Calculated properties

orthorhombic CuGeIrS₄ [Imma, no. 74], CB electrons | r2SCAN + spin-orbit coupling (remark: The undoped crystal's own electrons and holes change the coefficient by 10 μV/K or more up to 10¹⁸ per cm³ at 900 K, and the second set's often at heavier doping and lower temperature too. Those values hang on the gap, and on giving electrons and holes the same relaxation time. r2SCAN usually makes a gap too narrow. HSE06 gives these bands a gap of 1.37 eV) | 600 K Seebeck coefficient when doped to 1e+18 carriers per cubic centimeter: -516 μV/K | 600 K Seebeck coefficient when doped to 1e+19 carriers per cubic centimeter: -323 μV/K | 600 K Seebeck coefficient when doped to 1e+20 carriers per cubic centimeter: -155 μV/K | 600 K Seebeck coefficient when doped to 1e+21 carriers per cubic centimeter: -57 μV/K
tetragonal Ga₂MoO₆ [P4₂/mnm, no. 136], CB electrons | HSE06 + spin-orbit coupling | 600 K Seebeck coefficient when doped to 1e+18 carriers per cubic centimeter: -561 μV/K | 600 K Seebeck coefficient when doped to 1e+19 carriers per cubic centimeter: -364 μV/K | 600 K Seebeck coefficient when doped to 1e+20 carriers per cubic centimeter: -179 μV/K | 600 K Seebeck coefficient when doped to 1e+21 carriers per cubic centimeter: -59 μV/K
tetragonal ZrGeTe [P4/nmm, no. 129], valence-band holes | r2SCAN + spin-orbit coupling (remark: The undoped crystal's own electrons and holes change the coefficient by 10 μV/K or more up to 10²¹ per cm³ at 300 K, up to 10²¹ at 600 K and up to 10²¹ at 900 K, and the second set's often at heavier doping and lower temperature too. Those values, of which some even have their sign reversed, hang on the overlap, and on giving electrons and holes the same relaxation time. r2SCAN can close a real gap. HSE06 gives these bands no gap) | 600 K Seebeck coefficient when doped to 1e+21 carriers per cubic centimeter: -1 μV/K
orthorhombic AgInZrS₄ [Imma, no. 74], CB electrons | r2SCAN + spin-orbit coupling (remark: The undoped crystal's own electrons and holes change the coefficient by 10 μV/K or more up to 10¹⁸ per cm³ at 900 K, and the second set's often at heavier doping and lower temperature too. Those values hang on the gap, and on giving electrons and holes the same relaxation time. r2SCAN usually makes a gap too narrow. HSE06 gives these bands a gap of 1.45 eV) | 600 K Seebeck coefficient when doped to 1e+18 carriers per cubic centimeter: -486 μV/K | 600 K Seebeck coefficient when doped to 1e+19 carriers per cubic centimeter: -293 μV/K | 600 K Seebeck coefficient when doped to 1e+20 carriers per cubic centimeter: -133 μV/K | 600 K Seebeck coefficient when doped to 1e+21 carriers per cubic centimeter: -85 μV/K
trigonal Sn₂Sb₂Te₅ [P3̄m1, no. 164], valence-band holes | r2SCAN + spin-orbit coupling (remark: The undoped crystal's own electrons and holes change the coefficient by 10 μV/K or more up to 10¹⁹ per cm³ at 300 K, up to 10²⁰ at 600 K and up to 10²⁰ at 900 K, and the second set's often at heavier doping and lower temperature too. Those values hang on the overlap, and on giving electrons and holes the same relaxation time. r2SCAN can close a real gap) | 600 K Seebeck coefficient when doped to 1e+18 carriers per cubic centimeter: 77 μV/K | 600 K Seebeck coefficient when doped to 1e+19 carriers per cubic centimeter: 84 μV/K | 600 K Seebeck coefficient when doped to 1e+20 carriers per cubic centimeter: 101 μV/K
K2PdC2 [P-3m1], electrons | HSE06 + spin-orbit coupling | 600 K Seebeck coefficient when doped to 1e+18 carriers per cubic centimeter: -586 μV/K | 600 K Seebeck coefficient when doped to 1e+19 carriers per cubic centimeter: -388 μV/K | 600 K Seebeck coefficient when doped to 1e+20 carriers per cubic centimeter: -200 μV/K | 600 K Seebeck coefficient when doped to 1e+21 carriers per cubic centimeter: -63 μV/K
Ba2B10O17 [P-1], electrons | HSE06 + spin-orbit coupling | 600 K Seebeck coefficient when doped to 1e+18 carriers per cubic centimeter: -589 μV/K | 600 K Seebeck coefficient when doped to 1e+19 carriers per cubic centimeter: -392 μV/K | 600 K Seebeck coefficient when doped to 1e+20 carriers per cubic centimeter: -211 μV/K | 600 K Seebeck coefficient when doped to 1e+21 carriers per cubic centimeter: -89 μV/K
monoclinic Ge(SO₃)₂ [P2₁/c, no. 14], valence-band holes | r2SCAN + spin-orbit coupling (remark: The holes are so heavy that they may hop rather than move in bands, which the calculation assumes) | 600 K Seebeck coefficient when doped to 1e+18 carriers per cubic centimeter: 865 μV/K | 600 K Seebeck coefficient when doped to 1e+19 carriers per cubic centimeter: 666 μV/K | 600 K Seebeck coefficient when doped to 1e+20 carriers per cubic centimeter: 468 μV/K | 600 K Seebeck coefficient when doped to 1e+21 carriers per cubic centimeter: 269 μV/K
orthorhombic CdBeS₂ [Pmc2₁, no. 26], CB electrons | HSE06 + spin-orbit coupling | 600 K Seebeck coefficient when doped to 1e+18 carriers per cubic centimeter: -412 μV/K | 600 K Seebeck coefficient when doped to 1e+19 carriers per cubic centimeter: -221 μV/K | 600 K Seebeck coefficient when doped to 1e+20 carriers per cubic centimeter: -75 μV/K
rhombohedral Sc₂SiS [R3̄m, no. 166], valence-band holes | HSE06 + spin-orbit coupling | 600 K Seebeck coefficient when doped to 1e+18 carriers per cubic centimeter: -8 μV/K | 600 K Seebeck coefficient when doped to 1e+19 carriers per cubic centimeter: -8 μV/K | 600 K Seebeck coefficient when doped to 1e+20 carriers per cubic centimeter: -8 μV/K | 600 K Seebeck coefficient when doped to 1e+21 carriers per cubic centimeter: -5 μV/K
rhombohedral Bi₃AsTe₆ [R3m, no. 160], CB electrons | r2SCAN + spin-orbit coupling (remark: The undoped crystal's own electrons and holes change the coefficient by 10 μV/K or more up to 10¹⁹ per cm³ at 300 K, up to 10¹⁹ at 600 K and up to 10²⁰ at 900 K, and the second set's often at heavier doping and lower temperature too. Those values, of which some even have their sign reversed, hang on the gap, and on giving electrons and holes the same relaxation time. r2SCAN usually makes a gap too narrow. HSE06 gives these bands a gap of 0.07 eV) | 600 K Seebeck coefficient when doped to 1e+20 carriers per cubic centimeter: -101 μV/K
rhombohedral ordered HgTe₀.₈Se₀.₂ [R3m, no. 160], valence-band holes | HSE06 + spin-orbit coupling | 600 K Seebeck coefficient when doped to 1e+18 carriers per cubic centimeter: -36 μV/K | 600 K Seebeck coefficient when doped to 1e+19 carriers per cubic centimeter: 44 μV/K | 600 K Seebeck coefficient when doped to 1e+20 carriers per cubic centimeter: 120 μV/K
monoclinic titanyl sulfate [C2/c, no. 15], CB electrons | r2SCAN + spin-orbit coupling | 600 K Seebeck coefficient when doped to 1e+18 carriers per cubic centimeter: -795 μV/K | 600 K Seebeck coefficient when doped to 1e+19 carriers per cubic centimeter: -597 μV/K | 600 K Seebeck coefficient when doped to 1e+20 carriers per cubic centimeter: -398 μV/K | 600 K Seebeck coefficient when doped to 1e+21 carriers per cubic centimeter: -198 μV/K
tetragonal ordered MgSe₀.₅S₀.₅ [P4̄m2, no. 115], CB electrons | r2SCAN + spin-orbit coupling | 600 K Seebeck coefficient when doped to 1e+18 carriers per cubic centimeter: -422 μV/K | 600 K Seebeck coefficient when doped to 1e+19 carriers per cubic centimeter: -231 μV/K | 600 K Seebeck coefficient when doped to 1e+20 carriers per cubic centimeter: -92 μV/K
orthorhombic MgHg₂Se₂S [Cmc2₁, no. 36], CB electrons | HSE06 + spin-orbit coupling | 600 K Seebeck coefficient when doped to 1e+18 carriers per cubic centimeter: -321 μV/K | 600 K Seebeck coefficient when doped to 1e+19 carriers per cubic centimeter: -145 μV/K | 600 K Seebeck coefficient when doped to 1e+20 carriers per cubic centimeter: -45 μV/K
trigonal Sr₃Ga₃Ge₂TaO₁₄ [P321, no. 150], CB electrons | r2SCAN + spin-orbit coupling | 600 K Seebeck coefficient when doped to 1e+18 carriers per cubic centimeter: -488 μV/K | 600 K Seebeck coefficient when doped to 1e+19 carriers per cubic centimeter: -293 μV/K | 600 K Seebeck coefficient when doped to 1e+20 carriers per cubic centimeter: -122 μV/K
hexagonal lithium closo-decaborate [P6₄22, no. 181], valence-band holes | HSE06 + spin-orbit coupling (remark: The holes are so heavy that they may hop rather than move in bands, which the calculation assumes) | 600 K Seebeck coefficient when doped to 1e+18 carriers per cubic centimeter: 879 μV/K | 600 K Seebeck coefficient when doped to 1e+19 carriers per cubic centimeter: 680 μV/K | 600 K Seebeck coefficient when doped to 1e+20 carriers per cubic centimeter: 482 μV/K | 600 K Seebeck coefficient when doped to 1e+21 carriers per cubic centimeter: 288 μV/K
BaY2MgO5 [Immm], holes | r2SCAN + spin-orbit coupling | 600 K Seebeck coefficient when doped to 1e+18 carriers per cubic centimeter: 814 μV/K | 600 K Seebeck coefficient when doped to 1e+19 carriers per cubic centimeter: 616 μV/K | 600 K Seebeck coefficient when doped to 1e+20 carriers per cubic centimeter: 418 μV/K | 600 K Seebeck coefficient when doped to 1e+21 carriers per cubic centimeter: 221 μV/K
orthorhombic dicalcium aluminate [Ima2, no. 46], valence-band holes | r2SCAN + spin-orbit coupling | 600 K Seebeck coefficient when doped to 1e+18 carriers per cubic centimeter: 660 μV/K | 600 K Seebeck coefficient when doped to 1e+19 carriers per cubic centimeter: 461 μV/K | 600 K Seebeck coefficient when doped to 1e+20 carriers per cubic centimeter: 264 μV/K | 600 K Seebeck coefficient when doped to 1e+21 carriers per cubic centimeter: 85 μV/K
monoclinic strontium tellurite [P2₁/c, no. 14], CB electrons | r2SCAN + spin-orbit coupling | 600 K Seebeck coefficient when doped to 1e+18 carriers per cubic centimeter: -647 μV/K | 600 K Seebeck coefficient when doped to 1e+19 carriers per cubic centimeter: -449 μV/K | 600 K Seebeck coefficient when doped to 1e+20 carriers per cubic centimeter: -253 μV/K | 600 K Seebeck coefficient when doped to 1e+21 carriers per cubic centimeter: -87 μV/K
Hg4Te2SeS [I-42m], electrons | r2SCAN + spin-orbit coupling (remark: The undoped crystal's own electrons and holes change the coefficient by 10 μV/K or more up to 10¹⁸ per cm³ at 300 K, up to 10¹⁹ at 600 K and up to 10¹⁹ at 900 K, and the second set's often at heavier doping and lower temperature too. Those values hang on the gap, and on giving electrons and holes the same relaxation time. r2SCAN usually makes a gap too narrow. HSE06 gives these bands no gap) | 600 K Seebeck coefficient when doped to 1e+18 carriers per cubic centimeter: -51 μV/K | 600 K Seebeck coefficient when doped to 1e+19 carriers per cubic centimeter: -86 μV/K | 600 K Seebeck coefficient when doped to 1e+20 carriers per cubic centimeter: -54 μV/K
Ga2AlTe3 [C2/m], electrons | r2SCAN + spin-orbit coupling | 600 K Seebeck coefficient when doped to 1e+18 carriers per cubic centimeter: -636 μV/K | 600 K Seebeck coefficient when doped to 1e+19 carriers per cubic centimeter: -438 μV/K | 600 K Seebeck coefficient when doped to 1e+20 carriers per cubic centimeter: -247 μV/K | 600 K Seebeck coefficient when doped to 1e+21 carriers per cubic centimeter: -100 μV/K
rock-salt holmium arsenide, CB electrons | HSE06 | 600 K Seebeck coefficient when doped to 1e+18 carriers per cubic centimeter: -10 μV/K | 600 K Seebeck coefficient when doped to 1e+19 carriers per cubic centimeter: -11 μV/K | 600 K Seebeck coefficient when doped to 1e+20 carriers per cubic centimeter: -13 μV/K | 600 K Seebeck coefficient when doped to 1e+21 carriers per cubic centimeter: -25 μV/K
monoclinic BiInS₂ [C2/m, no. 12], valence-band holes | HSE06 + spin-orbit coupling | 600 K Seebeck coefficient when doped to 1e+18 carriers per cubic centimeter: 26 μV/K | 600 K Seebeck coefficient when doped to 1e+19 carriers per cubic centimeter: 27 μV/K | 600 K Seebeck coefficient when doped to 1e+20 carriers per cubic centimeter: 32 μV/K | 600 K Seebeck coefficient when doped to 1e+21 carriers per cubic centimeter: 15 μV/K